Computed values

CoCu3Be4 (Im-3m) | r²SCAN | E_f: -0.16 eV atom⁻¹
Rb3TlTe2O8 (P-3m1) | r²SCAN | E(VB) − E(VB−1): 0.81 eV
(001)-oriented PaCl5 surface (C2/c), terminated by Cl over Cl and PaCl, from the bulk band edges | r2SCAN+rVV10 | surface ionization energy: 8.74 eV
In(TeO3)F (P21/c) | r2SCAN+rVV10 and r2SCAN | dimensionless Fröhlich coupling strength for electrons: 3.13 | electron polaron binding energy: 180 meV | electron polaron effective mass: 2.4 m_0 | dimensionless Fröhlich hole–phonon coupling constant: 6.07 | effective LO phonon energy ħω_LO: 55 meV
GePb2Si2C4Sn (P1), -0.5% uniaxial strain along [001] | HSE06 | unit cell dimension a: 5.092 angstrom | lattice constant b: 6.038 angstrom | lattice parameter c: 6.154 angstrom | ρ_calc: 7.400 g/cc | ⟨d_NN⟩: 2.046 angstrom | d_min(Sn–first shell): 2.188 angstrom
B45N45H10 glass (2.559 g/cm3) | r2SCAN+rVV10 (remark: a learned potential made the glass) | high-frequency dielectric constant ε_∞: 4.48 | static dielectric constant: 7.45
LiAgMnI4 (I-4) | r2SCAN+U+rVV10 | maximum phonon wavenumber: 318 cm^-1 | frequency of the highest longitudinal optical (LO) mode at the Γ point: 316 cm^-1 | phonon band center: 114 cm^-1 | Debye characteristic temperature from the first moment of the phonon spectrum: 219 K | max. phononic bandgap width: 86 cm^-1 | zero-point vibrational energy (ZPVE): 21.3 meV per atom
CmCO (C2/m) | r²SCAN | net magnetic moment: 0.00 μB per formula unit
RbMoCl6 (Cm) | r2SCAN+U+rVV10 | Pugh ratio (K/G): 2.41 | longitudinal wave velocity: 2.70 km s⁻¹ | transverse speed of sound: 1.40 km s⁻¹ | average speed of sound: 1.56 km s⁻¹ | Debye temperature: 151 K | minimum lattice thermal conductivity κ_min: 0.32 W/m-K
CaAg2GeSi (I4mm) | r²SCAN | calculated energy band gap: 0.00 eV
LuBiO3 (Pnma), lutetium-site nickel (Ni_Lu), in the growth that favours it most | r2SCAN with HSE06 band edges | formation energy at the VBM for charge state 0: 1.36 eV | formation energy at the VBM for charge state -1: 1.97 eV | formation energy at the VBM for charge state -2: 5.36 eV
HfZrO4 (Pc), lanthanum–tungsten defect pair (La_Hf–W_Hf), an ordered alloy | PBE0 (remark: some electrons of La_Hf–W_Hf(-4) may be the host's own; some electrons of W_Hf(-3) may be the host's own) | pair binding energy (La_Hf^- + W_Hf^3- → (La_Hf-W_Hf)^4-, positive means attraction): 0.00 eV
Pd6AlSn (P4/mmm) | r²SCAN | V_zz at the Al nucleus: -0.12 ×10²¹ V/m² | EFG asymmetry parameter η at the Al site: 0.00 | Al quadrupolar coupling magnitude: 0.429 MHz | highest zero-field quadrupole resonance frequency of the Al nuclei: 0.129 MHz | V_zz at the Sn nucleus: 1.68 ×10²¹ V/m² | EFG asymmetry parameter η at the Sn site: 0.00
GaAs5Se6Te3 (P3m1) | MACE-MPA-0+D3(BJ) (machine-learned potential) | V/N: 24.0 A^3/atom
CH6BF4N3 (R3m), at 2 GPa | LDA | electron effective mass m*: 2.02 m_0
In5IBr4 (C2/m) | r2SCAN+rVV10 | centroid of the occupied Br 4p PDOS (E_VBM = 0): -3.32 eV